DFT results

Ti₄SiGe₃Te₄ in #121 | vdW-DF3-opt2 (remark: doubtful: it relaxed to a cell whose proportions differ from the given one's by over 8%) | ΔE_mix vs. P4/nmm TiGeTe and P4/nmm TiSiTe: 3.230 meV per atom